Computed values

crystal & symmetry & theory & result \\
\hline
tetragonal B2AsN & P-4m2 & PBE & unit cell volume (4 atoms) 38.76 Å³ \\
LaAu3Al7 & R-3c & PBE & unit cell volume (hexagonal axes, 66 atoms) 1242 Å³ \\
calcium ferrite-type strontium samarium oxide & - & r2SCANh & unit cell volume (28 atoms) 431.2 Å³; volume per atom 15.40 Å³ \\
rhombohedral PbGe3Te4 & R-3m & PBEsol & unit cell volume (hexagonal axes) 660.6 Å³; number of atoms in the cell 24; volume per atom 27.52 Å³ \\
orthorhombic SrCaY4Ag4Au2 & Imm2 & optB88-vdW & unit cell volume (24 atoms) 579.0 Å³ \\
tetragonal Ta2WMo3 & P4/mmm & PET-OMat-S (machine-learned potential) & unit cell volume 99.25 Å³; number of formula units Z 1 \\
tetragonal K2InH5 & P4/mmm & PBEsol & unit cell volume 137.8 Å³; number of atoms in the cell 8 \\
cubic PbCdO3 & Pm-3m & r2SCAN+rVV10 & unit cell volume (5 atoms) 71.90 Å³; volume per atom 14.38 Å³ \\
trigonal ordered Ga0.5In0.5P & P3m1 & PBEsol & unit cell volume 181.5 Å³; number of atoms in the cell 8; volume per atom 22.69 Å³ \\
trigonal HfZrS4 & P-3m1 & PET-OMAD-S+D3(BJ) (machine-learned potential) & unit cell volume 122.0 Å³; number of formula units Z 1 \\
orthorhombic LaTi2Pd2 & Fmmm & r²SCAN & unit cell volume (20 atoms) 416.4 Å³ \\
trigonal Se & P3221 & PBE+D3 & unit cell volume (3 atoms) 76.95 Å³; volume per atom 25.65 Å³ \\
orthorhombic Ba3WN4 & Pbca & r²SCAN & unit cell volume (Z = 8) 1388 Å³ \\
mu-phase Ta7Fe6 & - & r²SCAN & unit cell volume (hexagonal axes, Z = 3) 578.4 Å³ \\
GeSn2N4 & P21/m & PET-OMat-S (machine-learned potential) & unit cell volume (14 atoms) 218.8 Å³ \\
cubic ScAgSn & F-43m & r²SCAN & unit cell volume (Z = 4) 272.2 Å³ \\
hexagonal TaZn3 & P-6m2 & HSE06 & unit cell volume 63.98 Å³; number of formula units Z 1 \\
TiPt2Se6 & P-3m1 & GFN1-xTB (tight binding) & unit cell volume 168.3 Å³; number of atoms in the cell 9; volume per atom 18.70 Å³ \\
tetragonal Nb4Au & I4/m & HSE06 & unit cell volume 177.8 Å³; number of formula units Z 2 \\
monoclinic Pb3S2Br2 & C2/m & rSCAN & unit cell volume (Z = 2) 460.7 Å³ \\
CaZr2SO8 & Cmmm & HISS & unit cell volume 268.4 Å³; number of formula units Z 2 \\
trigonal Nb3TiGe2Sn2 & P3m1 & OFR2 & unit cell volume 155.0 Å³; number of atoms in the cell 8 \\
rhombohedral KScO2 & R-3m & r²SCAN & unit cell volume (hexagonal axes) 165.0 Å³; number of formula units Z 3; volume per atom 13.75 Å³ \\
YbPd2Pt & P4/mmm & rVV10+SOC & unit cell volume 70.71 Å³; number of atoms in the cell 4; volume per atom 17.68 Å³ \\